Calculated properties

Task: estimate the revTPSS result for CdO (space group Fm-3m).
Answer: cell volume V (8 atoms) 105.8 Å³

Task: estimate the r²SCAN-L result for TiHfCAs (space group P-6m2).
Answer: cell volume V 117.2 Å³, number of atoms in the cell 8 and volume per atom 14.65 Å³